Computed values

| Compound | Space group | Theory | Result |
|---|---|---|---|
| CaVF4 | C2/c, #15 | r2SCAN+U | principal EFG component V_zz at the Ca site 0.55 ×10²¹ V/m²; calcium electric field gradient (EFG) asymmetry parameter 0.24; magnitude of e²qQ/h at the Ca site 0.546 MHz; highest pure quadrupole resonance frequency of calcium 0.116 MHz; principal EFG component V_zz at the V site -6.64 ×10²¹ V/m²; vanadium electric field gradient (EFG) asymmetry parameter 0.57 |
| Y4Ir3Ge | Pmm2, #25 | r2SCAN | G 31 GPa; Young's modulus 85 GPa |